Crystal	Symmetry	Theory	Result
Mo4Pt	R-3m, #166	r2SCAN meta-GGA	conventional cell volume (hexagonal axes) 234.2 Å³; number of formula units Z 3
indium monotelluride	R3m, #160	r2SCAN+D3(BJ)	unit cell volume (hexagonal axes) 431.4 Å³; number of formula units Z 6; volume per atom 35.95 Å³
SrPtAl3	Fmm2	OFR2	unit cell volume 409.6 Å³; number of formula units Z 4
rock-salt BaSe	Fm-3m	PBEsol+D3	volume of the conventional unit cell (8 atoms) 276.9 Å³; volume per atom 34.62 Å³
MoS4Sn	P-6m2, #187	DFT-LDA	unit cell volume 112.9 Å³; number of atoms in the cell 6
TaN	P-62m	PET-OMat-S (machine-learned potential)	unit cell volume (Z = 3) 69.36 Å³
huanzalaite (magnesium tungstate)	-	PBEsol, at 300 K with vibrations, on the crystal relaxed again in that	cell volume 132.8 Å³; number of atoms in the cell 12; volume per atom 11.07 Å³
PrPtSi	P6_3/mmc, #194	r2SCAN meta-GGA	conventional cell volume 130.9 Å³; number of formula units Z 2
AsCs2PPb2	R3m, #160	SevenNet-l3i5 (machine-learned potential)	volume of the unit cell (hexagonal axes) 695.6 Å³; number of atoms in the cell 18; volume per atom 38.65 Å³
W2Se3I2Br2	P1	rev-vdW-DF2	unit cell volume (18 atoms) 538.5 Å³
AlAs2In3N2	Pm, #6	PBE+D3(BJ)	conventional cell volume 153.6 Å³; number of formula units Z 1
FLiNi4O4	C2/m, #12	r2SCAN+U	cell volume (40 atoms) 363.6 Å³
ClISr	P4/nmm, #129	AM05	unit cell volume (6 atoms) 190.3 Å³
CaCdGe	P-62m	r2SCAN meta-GGA	volume of the unit cell 206.4 Å³; number of atoms in the cell 9
C4H10F4GeS2	P21/c	DFT-LDA	conventional cell volume (84 atoms) 769.9 Å³
AuLi2NaO	P4/mmm, #123	MACE-MPA-0 (machine-learned potential)	conventional cell volume 75.26 Å³; number of atoms in the cell 5
MnAlB	C2/m	HSE06 hybrid DFT	unit cell volume (12 atoms) 121.4 Å³; volume per atom 10.12 Å³
La3O6Tl	R-3, #148	r2SCAN meta-GGA	unit cell volume (hexagonal axes, Z = 6) 1049 Å³
α-C2N3Rb	-	PET-MAD-S 1.6 (machine-learned potential)	cell volume V (Z = 4) 431.5 Å³; volume per atom 17.98 Å³
LaLi5Si4	P4/m, #83	GGA-PBEsol	conventional cell volume 169.4 Å³; number of atoms in the cell 10
AsI6MnTl	P312, #149	PET-OMat-S (machine-learned potential)	conventional cell volume (Z = 1) 377.2 Å³
YTiSi	P4/nmm	HSE06 hybrid DFT	volume of the conventional unit cell 122.6 Å³; number of atoms in the cell 6
TlAs	P4/nmm	r2SCAN+rVV10	unit-cell volume 100.1 Å³; number of formula units Z 2
CN3VW3	P3m1, #156	r2SCAN meta-GGA	unit cell volume 79.07 Å³; number of formula units Z 1
Ba5CuZn4	P4/mmm, #123	GAM	unit-cell volume 369.0 Å³; number of formula units Z 1; volume per atom 36.90 Å³
ScZrPt2	Cmcm	r2SCAN meta-GGA	conventional cell volume (Z = 4) 294.2 Å³
LiMn2AsO6	Cmm2	PBE+U	cell volume 221.4 Å³; number of atoms in the cell 20
BrHf2NbO6	Pm, #6	r2SCAN+rVV10	cell volume 308.2 Å³; number of formula units Z 2
MgY2GeSb	Pmc21	PET-MAD-S 1.6 (machine-learned potential)	unit-cell volume 244.6 Å³; number of atoms in the cell 10; volume per atom 24.46 Å³
MnRuTe4	P2/m, #10	r2SCAN meta-GGA	conventional cell volume (Z = 1) 151.4 Å³
CdZnO2	P63mc	GGA-PBE	unit cell volume 116.9 Å³; number of atoms in the cell 8
zinc-blende aluminum phosphide	-	GGA-PBEsol	unit-cell volume 164.3 Å³; number of formula units Z 4; volume per atom 20.54 Å³